Computed values

Compound & Symmetry & Method & Remark & Result \\
\hline
Nb12Sn3Sb & Pmmm & r²SCAN & - & unit cell volume 297.4 Å³; number of formula units Z 1 \\
Sr2CoScAsO3 & P4/nmm & r²SCAN & - & unit cell volume (16 atoms) 253.4 Å³ \\
Mn5Fe2Pd7 & P4/mmm & PET-OMat-S (machine-learned potential) & not the ground state & unit cell volume (14 atoms) 208.5 Å³ \\
MoRu3Al2 & Cmmm & HSE06 & - & unit cell volume (Z = 2) 163.8 Å³ \\
Li2BeO2 & I-42d & r²SCAN & - & unit cell volume (20 atoms) 154.6 Å³; volume per atom 7.730 Å³ \\
Cs4Mg2Zn2As3P & Fmm2 & GGA-PBEsol & - & unit cell volume 1356 Å³; number of formula units Z 4 \\
C3H5Cl5NNb & Pna21 & r2SCAN+rVV10 & - & unit cell volume 1015 Å³; number of formula units Z 4 \\
Nb3SbO10 & Cm & SevenNet-0 (machine-learned potential) & - & unit cell volume 415.4 Å³; number of atoms in the cell 28; volume per atom 14.83 Å³ \\
Hg4ZnS2Te3 & R3m & Stillinger-Weber (force field) & - & unit cell volume (hexagonal axes) 866.7 Å³; number of atoms in the cell 30 \\
Ta2ReMoS8 & Pmm2 & r2SCAN+D3(BJ) & - & unit cell volume 221.6 Å³; number of atoms in the cell 12 \\
Sr2P2Se6 & P21/c & r²SCAN & - & unit cell volume 548.2 Å³; number of formula units Z 2 \\
BeSe (beryllium selenide) & P42/mnm & WC & - & unit cell volume (Z = 4) 142.3 Å³ \\